{"compound": "dizirconium carbide", "space_group": "R-3m", "method": "r²SCAN", "magnetic moment per formula unit [μB]": 0.00}
{"compound": "Ce2Li2O2TeS", "space_group": "Imma", "method": "SOGGA", "remark": "another spin order may be lower", "magnetic moment per formula unit [μB]": 2.0}
{"compound": "RuFeSi", "space_group": "Cmcm", "method": "LDA", "net magnetic moment [μB/formula unit]": 1.66}
{"compound": "TiTaFeCo", "space_group": "F-43m", "method": "mBEEF", "remark": "another spin order may be lower", "net magnetic moment [μB/formula unit]": 1.90}
{"compound": "Ba2Zn3Se5", "space_group": "Pca21", "method": "r²SCAN", "net moment per formula unit [μB]": 0.00}
{"compound": "Cu3PtNi2", "space_group": "P3m1", "method": "r²SCAN", "remark": "another spin order may be lower", "magnetic moment per formula unit [μB]": 1.37}
{"compound": "alpha-dipotassium ditelluride", "method": "r2SCAN+rVV10", "magnetic moment [μB per formula unit]": 0.00}
{"compound": "Ba2CoRuO6", "space_group": "P63mc", "method": "r2SCAN+U", "net magnetic moment [μB/formula unit]": 0.00}
{"compound": "NbTeCl3OF4", "space_group": "Cm", "method": "r2SCAN+rVV10", "total spin moment [μB per formula unit]": 0.00}
{"compound": "CdInBr3", "space_group": "Cmcm", "method": "r2SCAN+rVV10", "magnetic moment per formula unit [μB]": 0.00}
{"compound": "LaTi2Al20", "space_group": "Fd-3m", "method": "revPBE", "net moment per formula unit [μB]": 0.00}
{"compound": "BaZnSi", "space_group": "P63/mmc", "method": "r2SCAN+rVV10", "total magnetic moment per formula unit [μB]": 0.00}
{"compound": "FePtO4", "space_group": "Cmmm", "method": "r2SCAN+U", "total magnetic moment [μB per formula unit]": 0.00}
{"compound": "VGeSi", "space_group": "P4/nmm", "method": "r²SCAN", "total magnetic moment [μB per formula unit]": 0.00}
{"compound": "NaBiSe2", "space_group": "Fd-3m", "method": "GGA-PBE", "magnetic moment per formula unit [μB]": 0.00}
{"compound": "Na4Cu5O10", "space_group": "C2/m", "method": "r²SCAN", "total magnetic moment [μB/formula unit]": 1.00}